DFT results

## TlSeS2 (P1)
r2SCAN+rVV10 results
energy of formation: -0.11 eV per atom